Computed values

At the PBEsol level, HfPdNi2Ge2 in #99 shows a unit cell volume of 86.28 Å³ and a number of formula units Z of 1.
According to PBEsol, Cu2SnSTe2 in P3m1 has a unit cell volume (6 atoms) of 123.4 Å³.
According to LDA, C15 Laves phase BaPd2 in #227 has a unit cell volume of 477.7 Å³ and a number of formula units Z of 8.
At the MACE-MPA-0 (machine-learned potential) level, ZrHf2O6 in #21 shows a unit cell volume (18 atoms) of 458.6 Å³.
At the PBEsol level, ordered Al2Si0.5Ge1.5O7 in #166 shows a unit cell volume (hexagonal axes, 66 atoms) of 598.2 Å³ and a volume per atom of 9.064 Å³.
At the PBE level, K3ErI6 in #225 shows a unit cell volume (40 atoms) of 2059 Å³.
At the r2SCAN level, Ti2NiCu in #11 shows a unit cell volume of 109.9 Å³ and a number of formula units Z of 2.
According to r2SCAN, Li3YMg4 in #229 has a unit cell volume (16 atoms) of 385.9 Å³ and a volume per atom of 24.12 Å³.
According to PBEsol, Nb5Pb in #65 has a unit cell volume (Z = 2) of 220.5 Å³.
According to r2SCAN, H-type La2Si2O7 has a unit cell volume of 582.1 Å³, a number of atoms in the cell of 44 and a volume per atom of 13.23 Å³.
At the PBEsol level, AgAlS2 in #43 shows a unit cell volume (32 atoms) of 661.5 Å³.
According to PET-OMat-S (machine-learned potential), HgSnSbBi in R3m has a unit cell volume (hexagonal axes, Z = 3) of 464.2 Å³.